First-principles data

* Be3SiSb2Te2 [P-4m2], temperature: 300, mass of: Si, mass: 72.6: Boltzmann equation in r2SCAN+rVV10, with Si's mass set to 72.6 share of κ_lat due to interband phonon tunnelling at 300 K (r2SCAN, Boltzmann equation, mass substitution on one element) 0.12 %, four-phonon contribution to the total scattering rate of heat-carrying phonons at 300 K with one element's mass modified (BTE, r2SCAN) 7.6 %, mean free path above which phonons carry half of the heat at 300 K (Boltzmann transport equation, r²SCAN, altered mass for one element) 154.5 nm, κ_ph,a (300 K, r2SCAN BTE, modified mass for one atomic species) 46.96 W m⁻¹ K⁻¹, b-direction κ_ph at 300 K from the Peierls–Boltzmann equation at the r²SCAN level, with one element assigned a different atomic mass 46.96 W m⁻¹ K⁻¹, κ_ph ∥ c (300 K, phonon BTE, DFT-r2SCAN, modified mass for one element) 30.43 W m⁻¹ K⁻¹
* Ag2CuBrCl3 [R-3m]: r2SCAN+U minimum Cu–Cl interatomic distance 2.28 angstrom, minimum Cu–Br interatomic distance 2.46 angstrom, minimum Ag–Cl interatomic distance 2.71 angstrom
* MgPd5Al6 [Cmmm]: r²SCAN Re ε_r at 633 nm wavelength -0.77, imaginary dielectric function ε_2(633 nm) 12
* MgTi₂Ir₅B₂ [P4/mbm, #127]: r²SCAN V_zz(Mg) -0.02 ×10²¹ V/m², V_zz(Ti) -3.16 ×10²¹ V/m², η_Q(Ti) 0.76, Ti quadrupolar coupling constant C_Q (absolute value) 18.9 MHz, max. NQR freq. (Ti) 3.79 MHz, V_zz(B) 0.37 ×10²¹ V/m²
* C4H10Cl2NOP [P21/c]: r2SCAN+rVV10 m_h* along a 2.1 m_0, out-of-plane hole effective mass (⊥ ab) 8.7 m_0, b-axis hole effective mass 11 m_0
* Y₇Mg₂Co₂ [Imm2, #44]: r²SCAN maximum sphere-projected spin moment 1.16 Bohr magnetons, min E(other magnetic orders) − min E(altermagnetic orders) -9.0 meV per magnetic atom
* pentaerythritol (C₅H₁₂O₄): rVV10 CBM effective mass 0.84 m_0
* Ca2RhPd [P4/mmm]: r²SCAN imaginary part of the interband dielectric function at 0.5 eV 38, imaginary part of the interband dielectric function at 0.75 eV 26, imaginary part of the interband dielectric function at 1 eV 26, imaginary part of the interband dielectric function at 1.25 eV 27, imaginary part of the interband dielectric function at 1.5 eV 18, imaginary part of the interband dielectric function at 2 eV 10
* lithium difluorophosphate [C2/c, #15]: r2SCAN + SOC r²SCAN energy gap with spin-orbit interaction 6.70 eV
* rubidium neodymium tetraphosphate [C2/c, #15]: r²SCAN average vibrational frequency of the rubidium atoms 72 cm⁻¹, average vibrational frequency of the neodymium atoms 142 cm⁻¹, average vibrational frequency of the phosphorus atoms 640 cm⁻¹, average vibrational frequency of the oxygen atoms 522 cm⁻¹
* Cs₃HF₂ [P3̄m1, #164]: PET-MAD-S 1.6 (machine-learned potential) lowest optical-branch frequency at the BZ center (negative for an imaginary mode) 40.86 cm⁻¹
* Pb₃P₄O₁₃ [P1̄, #2]: r²SCAN calculated minimum direct band gap with spin-orbit coupling 4.27 eV
* Cu₂InAlSe₃S [P1, #1]: HISS lowest optical-branch frequency at the BZ center (negative for an imaginary mode) 65.69 cm⁻¹
* KGdZnTe₃ [Cmcm, #63]: r2SCAN+rVV10 cell volume per atom 32.8 Å³/atom
* LiF(100)/KN₃(112) heterostructure: r2SCAN+rVV10 with HSE06 band edges VBO (LiF − KN₃) -3.62 eV, CBO (LiF − KN₃) 2.71 eV
* monoclinic ZrO2 [P21/c], Al on Zr's site next to Y on Zr's site: HSE06 E_bind for (Al_Zr–Y_Zr)[2-] from Al_Zr[1-] + Y_Zr[1-] (> 0 is attractive) 0.09 eV
* Zn₄SSe₃ [Amm2, #38]: r²SCAN hole effective mass (harmonic mean over directions) 0.307 m_0
* BaCaAg₄Si₄ [Cmmm, #65]: MACE-MPA-0 (machine-learned potential) heat of formation -0.27 eV/atom
* LiCa2NS [P4/mmm]: CAM-B3LYP calculated VBM–CBM gap 5.05 eV
* YAlCu₂O₂Se₂ [P4mm, #99]: PBEsol heat of formation -1.59 eV/atom
* 211 MAX phase Nb₂AlC: r²SCAN relative increase in electrical resistivity with temperature at 300 K 0.42 % per K, electrical resistivity at 77 K 1.6 μΩ-cm, electrical resistivity ρ at 300 K of a 8 nm wire oriented along the most favourable of the three axes 21 μΩ-cm, current-weighted MFP at 300 K 8.8 nm, Drude scattering time τ at 300 K 13 fs, electronic part of the thermal conductivity at 300 K derived from the electrical resistivity via the W–F law 45 W m⁻¹ K⁻¹
* MgAl₂ZrN₄ [Pc, #7]: AFQMC on cohesion (against r2SCAN) AFQMC correction to E_coh 0.04 eV/atom
* Cu₂ScGaO₄ [P3̄m1, #164], at a temperature of 600 K: r²SCAN Λ_median of heat-carrying phonons 22 nm, κ-weighted median phonon speed 3.8 km s⁻¹, median lifetime of heat-carrying phonons 5.2 ps
* CaAl₂As₂ [R3̄m, #166]: HSE06+D3 heat of formation -0.78 eV/atom